r2SCAN gives Ga2AgSr3 in Cmmm a mean Bader charge on strontium atoms of 1.27 e, a mean Bader charge on silver atoms of -1.24 e and a mean Bader charge on gallium atoms of -1.29 e.